crystal	symmetry	system	functional	remark	transition level above valence band (+2/0) [eV]	transition level below conduction band (+2/0) [eV]
NaSn2(PO4)3	R-3c	Tb on Na's site	hybrid DFT (HSE06)	further charges may be stable; 4f levels left out	3.11	2.25